r²SCAN gives TlSmSe2 in R-3m (temperature: 300, carriers: holes, doping: 19) an AMSET hole mobility along the second-best axis at 300 K of 49 cm²/Vs, an AMSET-predicted p-type electrical conductivity at a carrier density of 10¹⁹ cm⁻³ and T = 300 K of 233 S/cm and a hole deformation potential of 2.8 eV.